Simulation summary

compound  functional  separation work [J/m2]  minimum atom–atom distance between film and substrate [angstrom]  interface dipole potential [eV]
Fm-3m SrO(100) on P63/mmc GaS(0001)  r2SCAN+rVV10  0.315  3.30  -0.359